Calculated properties

cubic Cu₃N, (210) surface, Cu₂N-terminated, with Cu beneath, from the bulk band edges by r2SCAN => E_vac − E_CBM 4.38 eV
Hg4Te3Se (Pmn21) by HSE06+SOC => intrinsic Seebeck coefficient at 300 K -70 μV/K, intrinsic Seebeck coefficient at 600 K -75 μV/K, intrinsic Seebeck coefficient at 900 K -71 μV/K